{"compound": "Mo-Ir compound Mo₂Ir", "space_group": "P-6m2, hexagonal", "method": "DFT-PBEsol", "cell volume (Z = 2) [Å³]": 89.36}
{"compound": "YZr2Cu", "space_group": "P4mm", "method": "MACE-MPA-0 (machine-learned potential)", "unit-cell volume (Z = 1) [Å³]": 89.58, "volume per atom [Å³]": 22.40}
{"compound": "Nb-W compound NbW₃", "space_group": "Fm-3m, cubic", "method": "DFT-PBE", "cell volume [Å³]": 264.5, "number of atoms in the cell": 16}
{"compound": "Ca3Si4P6", "space_group": "P21/m", "method": "DFT-r2SCAN", "volume of the conventional unit cell [Å³]": 547.6, "number of atoms in the cell": 26}